DFT results

r2SCAN predicts that HfZr4N [C2/c, #15] has a maximum ρλ over the transport axes of 42.8 ×10⁻¹⁶ Ω m².

r2SCAN gives Mg2LaZnAs3 [P63/mmc, #194] (lattice parameters set to Mg2LaZnP3 values) a hole eff. mass (directional harmonic avg.) of 0.229 m₀.

r²SCAN+rVV10 predicts that C16H14Cl2N2 [P-1, #2] has a nearest-neighbour C–H distance of 1.08 angstrom, a minimum C–C interatomic distance of 1.38 angstrom, a nearest-neighbour C–N distance of 1.42 angstrom and a nearest-neighbour C–Cl distance of 1.74 angstrom.

r²SCAN+rVV10 gives KTl2HoCl6 [R-3] an E_f of -2.0 eV atom⁻¹.

r2SCAN predicts that EuNi2SiP [I4mm, #107] has a plasma energy of 3.32 eV, an RMS Fermi velocity of 3.03 ×10⁵ m/s, a product of resistivity and mean free path of 14.6 ×10⁻¹⁶ Ω m², a minimum plasma frequency of 3.15 eV, an ω_p,max of 3.64 eV and a ρλ along the most favorable axis of 12.1 ×10⁻¹⁶ Ω m².

r2SCAN predicts that Pd4Pt7In [P-1, #2] has an abs(m_spin) on Pd (SOC) of 0.00 Bohr magnetons, an abs(m_spin) on Pt (SOC) of 0.00 Bohr magnetons and a total spin moment (SOC included) of 0.00 μB per formula unit.

r2SCAN predicts that the (001) facet of HfSn2GeO8 [Immm, #71] (10.0 Å thick) has a theoretical direct band gap of 1.482 eV.

r2SCAN predicts that HfPdAu6 [C2/m, #12] has an ε_2 at 0.5 eV excluding the intraband (Drude) term of 68, an ε_2 at 0.75 eV excluding the intraband (Drude) term of 56, an ε_2 at 1 eV excluding the intraband (Drude) term of 30, an ε_2 at 1.25 eV excluding the intraband (Drude) term of 23, an ε_2 at 1.5 eV excluding the intraband (Drude) term of 22 and an ε_2 at 2 eV excluding the intraband (Drude) term of 17.

r2SCAN gives AcNiO3 [Pm-3m, #221] a bulk modulus B_0 of 190 GPa.

r2SCAN predicts that SrWON2 [P1] has an elastic stiffness C45 of 1.4 GPa, an elastic stiffness C46 of -3.0 GPa and an elastic stiffness C56 of -16.3 GPa.

rev-vdW-DF2 predicts that Pt2Cu3Ni3 [Fmmm, #69] has an E_f of -0.1 eV atom⁻¹.

r2SCAN predicts that Ag4Zn5Al2 [P2/m, #10] has a maximum ρλ over the transport axes of 14.3 ×10⁻¹⁶ Ω m².